## ZrO<sub>2</sub> with a Ti<sub>3</sub>Hf metal gate
DFT-r2SCAN results
remark: a learned potential made the glass
work function of the separated electrode: 3.588 eV
unrelaxed W<sub>ad</sub>: 4.571 J/m2

## HfO<sub>2</sub> with a crystalline Cu<sub>3</sub>Mo metal gate, with 7 O/nm² at the interface
DFT-r2SCAN results
remark: a learned potential made the glass
work function of the separated electrode: 5.503 eV
unrelaxed W<sub>ad</sub>: 2.953 J/m2

## Al3Au on amorphous HfO2
DFT-r2SCAN results
remark: a learned potential made the glass
work function of the separated electrode: 4.12 eV
unrelaxed W<sub>ad</sub>: 2.06 J/m2

## HfO<sub>2</sub> with a crystalline Zr<sub>3</sub>TaN<sub>4</sub> metal gate, with 7 O/nm² at the interface
DFT-r2SCAN results
remark: a learned potential made the glass
work function of the separated electrode: 5.229 eV

## W3Ga on amorphous Al2O3
DFT-r2SCAN results
remark: a learned potential made the glass
work function of the separated electrode: 4.324 eV
unrelaxed W<sub>ad</sub>: 1.356 J/m2

## HfO<sub>2</sub> with a crystalline HfTiN<sub>2</sub> metal gate, with 2 O/nm² at the interface
DFT-r2SCAN results
remark: a learned potential made the glass
work function of the separated electrode: 4.830 eV
unrelaxed W<sub>ad</sub>: 4.074 J/m2

## HfSiO<sub>4</sub> with a crystalline Re<sub>3</sub>Ni metal gate, with 7 O/nm² at the interface
DFT-r2SCAN results
remark: a learned potential made the glass
work function of the separated electrode: 5.755 eV
unrelaxed W<sub>ad</sub>: 0.988 J/m2

## ZrO<sub>2</sub> with an AlV metal gate
DFT-r2SCAN results
remark: a learned potential made the glass
work function of the separated electrode: 4.123 eV
unrelaxed W<sub>ad</sub>: 2.267 J/m2

## HfSiO<sub>4</sub> with a crystalline MoTc metal gate
DFT-r2SCAN results
remark: a learned potential made the glass
work function of the separated electrode: 4.653 eV
unrelaxed W<sub>ad</sub>: 1.481 J/m2

## HfSiO<sub>4</sub> with a crystalline NbYC<sub>2</sub> metal gate
DFT-r2SCAN results
remark: a learned potential made the glass
work function of the separated electrode: 3.992 eV
unrelaxed W<sub>ad</sub>: 2.814 J/m2

## ZrO<sub>2</sub> with a Ba<sub>3</sub>Be metal gate
DFT-r2SCAN results
remark: a learned potential made the glass
work function of the separated electrode: 2.38 eV

## ZrO<sub>2</sub> with a Pt<sub>3</sub>Ir metal gate
DFT-r2SCAN results
remark: a learned potential made the glass
work function of the separated electrode: 5.33 eV
unrelaxed W<sub>ad</sub>: 1.57 J/m2

## Ti3Si on amorphous HfSiO4
DFT-r2SCAN results
remark: a learned potential made the glass
work function of the separated electrode: 3.448 eV
unrelaxed W<sub>ad</sub>: 2.452 J/m2

## Al<sub>2</sub>O<sub>3</sub> with a Sc metal gate
DFT-r2SCAN results
remark: a learned potential made the glass
work function of the separated electrode: 3.19 eV
unrelaxed W<sub>ad</sub>: 4.40 J/m2

## Al<sub>2</sub>O<sub>3</sub> with a ScW metal gate
DFT-r2SCAN results
remark: a learned potential made the glass
work function of the separated electrode: 3.08 eV
unrelaxed W<sub>ad</sub>: 3.89 J/m2

## crystalline Ir on amorphous HfO2 with 4.5 O/nm² between them
DFT-r2SCAN results
remark: a learned potential made the glass
work function of the separated electrode: 6.277 eV
unrelaxed W<sub>ad</sub>: 1.765 J/m2